Computed values

| Crystal | Space group | Method | Remark | Result |
|---|---|---|---|---|
| NbNi3 | Pmmn | revTPSS | - | cell volume 95.20 Å³; number of formula units Z 2 |
| ordered Ge$_{0.3}$Si$_{0.7}$ | I$\bar{4}$m2 | PET-OMat-S (machine-learned potential) | - | unit-cell volume 426.3 Å³; number of atoms in the cell 20 |
| B$_3$CsO$_5$ | P2$_1$2$_1$2$_1$ | r²SCAN+D4 | - | volume of the unit cell (36 atoms) 482.4 Å³; volume per atom 13.40 Å³ |
| HgSiCS | P3m1 | MACE-MPA-0 (machine-learned potential) | doubtful: it relaxed to a cell whose proportions differ from the given one's by over 8% | conventional cell volume 66.19 Å³; number of formula units Z 1; volume per atom 16.55 Å³ |
| Lu$_3$Fe$_4$Ge$_4$ (lutetium iron germanide) | Immm | r2SCAN meta-GGA | - | unit cell volume 370.7 Å³; number of atoms in the cell 22 |
| Sn$_3$HfO$_8$ (tin hafnium oxide) | Cmmm | r2SCAN meta-GGA | - | volume of the conventional unit cell 293.6 Å³; number of formula units Z 2; volume per atom 12.23 Å³ |
| Fe$_5$CoP$_3$ (iron cobalt phosphide) | Amm2 | r2SCAN meta-GGA | - | conventional cell volume 195.7 Å³; number of formula units Z 2 |
| Sc$_2$Pb$_3$Ge (scandium lead germanide) | Pm | r2SCAN meta-GGA | - | cell volume V 144.6 Å³; number of formula units Z 1 |
| MnP-type IrSi | - | r2SCAN meta-GGA | - | unit-cell volume 113.5 Å³; number of formula units Z 4; volume per atom 14.19 Å³ |
| NaAu$_3$O$_4$ (sodium gold oxide) | C2/m | r2SCAN meta-GGA | - | unit cell volume (Z = 2) 240.8 Å³ |
| Ti4C3Pb | R-3m | PET-OMAD-S (machine-learned potential) | - | unit cell volume (hexagonal axes) 302.2 Å³; number of formula units Z 3 |
| ordered Ta$_{0.5}$Nb$_{0.5}$ | Cmmm | MS-B86bl | - | cell volume (4 atoms) 71.34 Å³ |